Simulation summary

Within DD-r2SCANH with spin-orbit coupling, SrAl2Sb2O7 (space group R32) is found to have a DD-r2SCANH minimum direct gap minus fundamental gap of 0.38 eV.